NaZr2F8 in C2/m by DFT (r2SCAN) => nearest-neighbour Zr–F distance 2.16 Å, nearest-neighbour Na–F distance 2.45 Å
AlAm3O6 in Cmc2_1 by r2SCAN shifted to the HSE06 gap => direct absorption edge (α = 1 μm⁻¹) 2.77 eV, calculated excess of the optical onset over the energy gap 0.14 eV, direct absorption edge (α = 10 μm⁻¹) 2.87 eV, direct absorption coefficient at 589 nm 0.00 per μm, theoretical maximum power conversion efficiency of a 0.5 μm thick solar cell from direct absorption 7.0 %
Ta4IrC2 in Cmcm by DFT (r2SCAN) => D(EF) with spin-orbit interaction 0.49 per eV per atom, cohesive energy per atom with spin-orbit coupling (SOC) 8.04 eV atom⁻¹
ScHf5 in P-62m by DFT (r2SCAN) => bulk modulus 100 GPa
Sn2TiO4 in P-3m1 by DFT (PBEsol) => elastic constant C13 71.67 GPa, elastic constant C33 198.2 GPa, elastic constant C44 31.84 GPa, Hill-averaged Poisson ratio 0.351, longitudinal sound velocity vl (polycrystalline) 4.750 km/s, polycrystalline shear wave velocity 2.276 km/s
amorphous Al0.5Ge0.5O1.75 by r2SCAN+rVV10 (remark: a learned potential made the glass; this method failed its lab check; its conductivities tend to be low) => Allen–Feldman κ at 100 K 0.431 W/(m K), Allen–Feldman κ at 150 K 0.609 W/(m K), Allen–Feldman κ at 200 K 0.735 W/(m K), Allen–Feldman κ at 250 K 0.826 W/(m K), Allen–Feldman κ at 400 K 0.978 W/(m K), Allen–Feldman κ at 500 K 1.03 W/(m K)
Ti2CoCu in P4/mmm by DFT (r2SCAN) => unscreened plasma energy of the conduction electrons 4.10 eV, minimum unscreened plasma energy over polarizations 4.02 eV, energy of the lowest plasmon mode 15.23 eV, solar absorptivity of the opaque material 47 %, visible light transmittance of a 10 nm film 31 %, hyperbolic spectral bandwidth Δ(ħω) 0.00 eV
Hf2CoCu in Fm-3m by HLE17 => density of states within about 0.2 eV of the Fermi energy 0.978 states/eV per atom, mean Fermi speed 2.876 10⁵ m/s
NbCoSi in P4/nmm by DFT (r2SCAN) => calculated energy band gap 0.00 eV
Nb2VSb in P4_2/mmc by DFT (r2SCAN) => magnetic moment 0.00 μB per atom
scheelite LuNbO4 in I41/a by DFT (r2SCAN) => static dielectric constant κ 20.4; vs measured: LuNbO4 (C2/c): static permittivity = 17.4 (ceramic, microwave frequency (GHz))
Ba2Sb2O7 in Imma by r2SCAN shifted to the HSE06 gap => direct absorption edge (α = 1 μm⁻¹) 3.68 eV, calculated excess of the optical onset over the energy gap 0.82 eV, direct absorption edge (α = 10 μm⁻¹) 4.60 eV, direct absorption coefficient at 589 nm 0.00 per μm, theoretical maximum power conversion efficiency of a 0.5 μm thick solar cell from direct absorption 0.6 %
TaNbCAs in P-6m2 by DFT (r2SCAN) => average QTAIM charge of Ta 1.63 e, average QTAIM charge of Nb 1.47 e, average QTAIM charge of C -1.94 e, average QTAIM charge of As -1.17 e
YAgSnS3 in Pnma by DFT (r2SCAN) => a-axis hole effective mass 0.73 mₑ, hole effective mass along [010] 0.77 mₑ, hole effective mass along c 1.5 mₑ
Tl2PbMgO6 in R3 by DFT (r2SCAN) => energy above hull (E_hull) 22 meV atom⁻¹, E_coh 3.84 eV atom⁻¹, density ρ 9.30 g cm⁻³, energy of formation including the spin-orbit interaction -1.223 eV atom⁻¹
Zn2Mn2Nb2O9 in P-3c1 by r2SCAN+U => rms displacement of O along c at 298 K 0.097 Å, square root of the mean-square displacement (MSD) of O along an axis normal to c at 298 K 0.082 Å